r2SCAN run on tetragonal Sc₂ZrNbO [P4/mmm] finished: interband imaginary permittivity ε″ at 3 eV = 15, interband imaginary permittivity ε″ at 5 eV = 7.5
r2SCAN run on tetragonal MgNiRh₂ [I-4m2] finished: interband imaginary permittivity ε″ at 3 eV = 12, interband imaginary permittivity ε″ at 5 eV = 4.6